DFT results

PET-OMat-S (machine-learned potential) gives CsRbTi4C2P2 (space group I4mm) a conventional cell volume of 488.5 Å³ and a number of formula units Z of 2. PET-OMAD-S (machine-learned potential) predicts that Ba3SSe2 (space group C2/c) has a conventional cell volume (Z = 4) of 820.0 Å³. MACE-MPA-0 (machine-learned potential) gives Ba3ZrSn2O9 (space group P-3m1) a conventional cell volume of 223.5 Å³, a number of formula units Z of 1 and a volume per atom of 14.90 Å³. r2SCAN+rVV10 predicts that Cs3Na2Cl5 (space group Immm) has a conventional cell volume of 615.2 Å³, a number of atoms in the cell of 20 and a volume per atom of 30.76 Å³.